Calculated properties

crystal & symmetry & theory & theoretical E$_g$ (direct) [eV] & theoretical band gap with SOC [eV] \\
\hline
NbBe$_3$N$_3$ & No. 187 & HSE06 & 2.25 & 1.97 \\
Cd2ZnS3 & Imm2 & HSE06 & 2.37 & 2.35 \\